When MgZr2Pd2 (P4/mbm) is calculated with DFT (r2SCAN), the worst-axis ρ_0λ is 22.8 ×10⁻¹⁶ Ω m². When Ba on K's site in KLaTe2 (R-3m) is calculated with hybrid DFT (HSE06), the charge-state transition level (+/0) referenced to the VBM is 2.14 eV and the charge-state transition level (+/0) under the CBM is 0.06 eV. When Ca4BiNTe (Cmcm, no. 63) is calculated with r2SCAN+rVV10, the formation energy from the elements is -1.42 eV per atom. When Na3Pr2TmSe6 (C2/m) is calculated with r2SCAN+rVV10 (remark: 4f levels left out), the distance to the convex hull is 8 meV per atom and the calculated density is 5.22 g/cm3. We ran DFT (r2SCAN) on Ag5(PO4)Se (P4/nmm) and found that its in-plane electron effective mass m*_ab is 0.29 mₑ and its electron effective mass along c is 0.34 mₑ. We ran DFT (r2SCAN) on ZnIn2GeN4 (I-42m) (remark: signs depend on the cell's orientation) and found that its e14 is -0.64 C/m2 and its e36 is -0.37 C/m2. We ran DFT (r2SCAN) on ThFeSi3 (I4mm, no. 107) and found that its atomic volume is 16.5 Å3/atom. When Ti3Pd2Pt (P4/mmm, no. 123) is calculated with DFT (r2SCAN), the worst-axis ρ_0λ is 9.99 ×10⁻¹⁶ Ω m². When Sc2Se2Te (Immm, no. 71) (biaxially strained by +1% in the (100) plane) is calculated with PBEsol on HSE06 bands+SOC, the direction-averaged μ_e at 300 K is 53.54 cm²/Vs, the average in-plane electron mobility at 300 K (strain plane) is 59.69 cm²/Vs, the electron mobility μ_⊥ (perpendicular to the strained plane, T = 300 K) is 41.24 cm²/Vs, the orientation-averaged mobility of holes at 300 K is 193.0 cm²/Vs, the μ_p (∥ strained plane, avg., 300 K) is 135.4 cm²/Vs and the component of the hole mobility tensor normal to the strained plane at 300 K is 308.1 cm²/Vs. We ran PET-OMat-S (machine-learned potential) on VW2NbSi4 (Pmm2, no. 25) (remark: doubtful: it relaxed to a cell whose proportions differ from the given one's by over 8%) and found that its atomic volume is 15.0 Å3/atom. We ran r2SCAN+rVV10 on C6H16N2O6 (P21) and found that its distance to the convex hull is 116 meV per atom, its energy of cohesion is 4.28 eV per atom and its calculated density is 1.47 g/cm3. We ran PET-OMat-S (machine-learned potential) on CaIn2As2 (P6_3/mmc, no. 194) and found that its arithmetic mean of the Voigt and Reuss shear moduli is 26.71 GPa, its polycrystalline Young's modulus (Hill) is 66.74 GPa, its second-order elastic constant C11 is 83.59 GPa, its second-order elastic constant C12 is 23.47 GPa, its second-order elastic constant C13 is 26.50 GPa and its second-order elastic constant C33 is 79.16 GPa.